Calculated properties

Calculations on tetragonal LaTiTaGe2 in I-4m2 with DFT (r2SCAN) yield a mean ε2 over 800–2500 nm (interband only, no Drude term) of 20.
With DFT (r2SCAN), we obtain for tetragonal MoIr in P4/mmm an a of 2.753 Å, a unit-cell edge length c of 3.894 Å, a mass per unit volume of 16.21 g/cm3 and a ⟨d_NN⟩ of 2.753 Å.
Calculations on L12 TiIr3 in Pm-3m (at 300 K) with DFT (r2SCAN) yield a median mean free path Λ of thermal energy carriers of 44 nm, a κ-weighted median phonon speed of 2.6 km/s and a median lifetime of heat-carrying phonons of 17 ps.
Calculations on tetragonal SrMg2AuSn in I4mm with DFT (r2SCAN) yield an ε_2 at 3 eV excluding the intraband (Drude) term of 8.4 and an ε_2 at 5 eV excluding the intraband (Drude) term of 5.3.